Computed values

crystal, space group, theory, result
Ba12Al14O33, I-4, DFT (r2SCAN), cell volume 2028 Å³; number of formula units Z 2; volume per atom 17.19 Å³
BeBr2, Pmc21, HSE06+D3, conventional cell volume 141.1 Å³; number of atoms in the cell 6
WAu2, Immm, DFT (PBEsol), volume of the unit cell 97.62 Å³; number of atoms in the cell 6; volume per atom 16.27 Å³
KNi2GeO6, Cmcm, r2SCAN+rVV10, volume of the conventional unit cell (Z = 4) 528.0 Å³; volume per atom 13.20 Å³